{"formula": "Ti₂TaNb", "sg": "#225", "xc": "DFT (r2SCAN)", "cell volume (16 atoms) [Å³]": 284.0}
{"formula": "silicon(IV) oxide (SiO₂)", "sg": "#12", "xc": "DFT (r2SCAN)", "cell volume [Å³]": 1359, "number of formula units Z": 24}